Calculated properties

DFT-r2SCAN predicts that Zr2Nb5 (I4/mmm) has a unit-cell volume (14 atoms) of 272.4 Å³.
DFT-PBEsol predicts that γ′-TiNi₃ has a unit cell volume of 44.98 Å³, a number of formula units Z of 1 and a volume per atom of 11.25 Å³.
r2SCAN+rVV10 gives PbTaSe₂ (lead tantalum selenide) (P6̄m2, hexagonal) a cell volume V (4 atoms) of 96.32 Å³ and a volume per atom of 24.08 Å³.
DFT-PBEsol gives Y₈O₃N₃ (C222, orthorhombic) (remark: doubtful: it relaxed to a cell whose proportions differ from the given one's by over 8%) a unit cell volume of 451.4 Å³ and a number of atoms in the cell of 28.
DFT-PBE predicts that Ni3Pd (Cmmm) has a volume of the conventional unit cell (8 atoms) of 98.81 Å³.
MACE-MPA-0 (machine-learned potential) predicts that Y3Pd2Al7 (R-3m) has a unit cell volume (hexagonal axes) of 684.7 Å³ and a number of atoms in the cell of 36.
DFT-PBEsol predicts that SrPb₃Te₄ (strontium lead telluride) (Pm3̄m, cubic) has a volume of the conventional unit cell of 273.6 Å³ and a number of atoms in the cell of 8.
DFT-PBE predicts that GaBNP (Pm, monoclinic) has a volume of the unit cell of 97.69 Å³, a number of formula units Z of 2 and a volume per atom of 12.21 Å³.
DFT (LDA) gives W₂Cu₃Co₃ intermetallic (Amm2, orthorhombic) a conventional cell volume (16 atoms) of 184.1 Å³.
PBE+U gives Na2LiNiO3 (P42/mnm) a unit cell volume of 352.2 Å³ and a number of atoms in the cell of 28.
DFT-PBE gives Ru11Mo (Pmm2) a unit cell volume (12 atoms) of 166.8 Å³.
DFT-r2SCAN predicts that Ni9Ga2S2 (I-4m2) has a volume of the conventional unit cell (Z = 2) of 311.2 Å³.
DFT-r2SCAN gives ThIn3 (Pm-3m) a volume of the unit cell (4 atoms) of 105.4 Å³.
PET-MAD-S 1.6 (machine-learned potential) gives K4Pb2Bi3Sb (Cm) a unit cell volume of 885.9 Å³, a number of formula units Z of 2 and a volume per atom of 44.30 Å³.
DFT-r2SCAN predicts that Mg₅ZnS₃Se₃ (R3, rhombohedral) has a cell volume V (hexagonal axes, 36 atoms) of 859.0 Å³ and a volume per atom of 23.86 Å³.
MACE-MPA-0 (machine-learned potential) gives Zr₂Nb₂CoIrSi₄ (C222, orthorhombic) a cell volume V (Z = 2) of 325.1 Å³.